| compound | symmetry | method | result |
|---|---|---|---|
| cubic calcium titanate | - | r²SCAN | magnetic moment 0.00 μB/formula unit |
| Ba2UNiO6 | Fm-3m | HSE | magnetic moment per formula unit 2.0 μB |
| LiEu2CuSb2 | P-6m2 | r²SCAN | total spin moment 14.00 μB/formula unit |
| Be4Sb2Te3 | P-4m2 | r²SCAN | magnetic moment 0.00 μB per formula unit |